{"compound": "BiAlRhO6", "space_group": "P-31c", "method": "r2SCAN", "hydrostatic bulk modulus [GPa]": 145}